Simulation summary

Within DFT (r2SCAN), Li3Y(BO3)2 (space group P2_1/c, monoclinic) (at 300 K) is found to have a phonon thermal conductivity in the a direction inside one 100 nm grain of 3.0 W/(m K), a grain-interior phonon thermal conductivity parallel to b at 100 nm grain size of 2.3 W/(m K) and a single-grain lattice thermal conductivity κl (c axis, 100 nm grain) of 2.5 W/(m K).
Within r²SCAN+U, CuFe2(AsO4)2(OH)2 (space group P-1, triclinic) (at 300 K) is found to have a phonon thermal conductivity in the a direction inside one 100 nm grain of 2.8 W/(m K).
Within DFT (r2SCAN), Cu4CoGe2S7 (space group C2, monoclinic) (at 300 K) is found to have a phonon thermal conductivity in the a direction inside one 100 nm grain of 3.0 W/(m K), a grain-interior phonon thermal conductivity parallel to b at 100 nm grain size of 3.2 W/(m K) and a single-grain lattice thermal conductivity κl (c axis, 100 nm grain) of 3.1 W/(m K).
Ca8Bi3Sb3 (space group C2) (at 300 K) was studied in r²SCAN+rVV10 (remark: metallic, and in good metals electrons carry most of the heat; the lattice part leaves out scattering by electrons, so may be too high), where its phonon thermal conductivity in the a direction inside one 100 nm grain equals 0.82 W/(m K), its grain-interior phonon thermal conductivity parallel to b at 100 nm grain size equals 0.79 W/(m K) and its single-grain lattice thermal conductivity κl (c axis, 100 nm grain) equals 0.80 W/(m K).
Within r²SCAN+U, MnTa2O6 (manganese(II) tantalate) (space group P4_2/mnm, tetragonal) (at 300 K) is found to have a phonon thermal conductivity in the a direction inside one 100 nm grain of 4.9 W/(m K), a grain-interior phonon thermal conductivity parallel to b at 100 nm grain size of 4.9 W/(m K) and a single-grain lattice thermal conductivity κl (c axis, 100 nm grain) of 4.0 W/(m K).
LuSBr (space group Pmmn, orthorhombic) (at 600 K) was studied in r²SCAN+rVV10, where its phonon thermal conductivity in the a direction inside one 100 nm grain equals 2.3 W/(m K), its grain-interior phonon thermal conductivity parallel to b at 100 nm grain size equals 2.1 W/(m K) and its single-grain lattice thermal conductivity κl (c axis, 100 nm grain) equals 0.28 W/(m K).
Within DFT (r2SCAN), YMoB4 (space group Pbam) (at 300 K) is found to have a phonon thermal conductivity in the a direction inside one 100 nm grain of 16 W/(m K), a grain-interior phonon thermal conductivity parallel to b at 100 nm grain size of 12 W/(m K) and a single-grain lattice thermal conductivity κl (c axis, 100 nm grain) of 15 W/(m K).
Within r²SCAN+rVV10, LuOI (lutetium oxide iodide) (space group P4/nmm, tetragonal) (at 300 K) is found to have a phonon thermal conductivity in the a direction inside one 100 nm grain of 5.4 W/(m K), a grain-interior phonon thermal conductivity parallel to b at 100 nm grain size of 5.4 W/(m K) and a single-grain lattice thermal conductivity κl (c axis, 100 nm grain) of 0.34 W/(m K).